Simulation summary

BaTa3NbO6 (Pmmm, #47) by PBEsol -> cell volume V (11 atoms) 141.3 Å³
Li2In2SiSe6 (Cc, #9) by r2SCAN+rVV10 -> cell volume V 1107 Å³, number of atoms in the cell 44, volume per atom 25.16 Å³
U2AsP (R-3m, #166) by r2SCAN+rVV10 -> cell volume V (hexagonal axes) 285.4 Å³, number of formula units Z 3
Zr4CSb2 (I4/mmm) by r²SCAN -> cell volume V 294.7 Å³, number of formula units Z 2, volume per atom 21.05 Å³